Computed values

We ran r²SCAN on Mn5Si (Cmmm) and found that its 3d orbital population per Mn atom (occupied states) is 5.7, its occupied Mn 3d band centre relative to E_F is -2.87 eV, its 3p orbital population per Si atom (occupied states) is 3.4 and its occupied Si 3p band centre relative to E_F is -4.10 eV.

When non-crystalline In-Mg-O (cation ratio In:Mg = 88:12) is calculated with r2SCAN with HSE06's shift (remark: a learned potential made the glass), the refractive index at 633 nm is 2.117.

When Ti on SiGe(110) is calculated with r²SCAN, the specific interface energy γ_i is -1.18 J m⁻².

We ran r2SCAN+rVV10 on Cd5SeS4 (I-4m2) and found that its hydrogenic donor binding energy is 24.4 meV, its donor Bohr radius is 32.3 Å and its total (electronic + ionic) dielectric constant ε_0 for screening of a point charge is 9.1.

When trigonal Ca₂MgAg₃ (#164) is calculated with vdW-DF2, the calculated energy gap is 0.00 eV.

When holes in monoclinic K₃BaCu₇S₆ (#12) is calculated with HSE06 with spin–orbit coupling, the 600 K Seebeck coefficient when doped to 1e+18 carriers per cubic centimeter is 644 uV/K, the 600 K Seebeck coefficient when doped to 1e+19 carriers per cubic centimeter is 447 uV/K, the 600 K Seebeck coefficient when doped to 1e+20 carriers per cubic centimeter is 254 uV/K and the 600 K Seebeck coefficient when doped to 1e+21 carriers per cubic centimeter is 85 uV/K.

When triclinic C₂₇H₄₁NO₈S (#1) is calculated with r2SCAN+rVV10, the electron effective mass m* is 11.00 m_e.

We ran r²SCAN on hexagonal BaYZn₄ (#191) and found that its main component V_zz of the EFG tensor at Ba is -13.2 ×10²¹ V/m², its (V_xx − V_yy)/V_zz at the Ba site is 0.00, its magnitude of C_Q(Ba) is 75.2 MHz, its maximum barium nuclear quadrupole resonance (NQR) frequency is 37.6 MHz, its main component V_zz of the EFG tensor at Y is 4.01 ×10²¹ V/m² and its (V_xx − V_yy)/V_zz at the Y site is 0.00.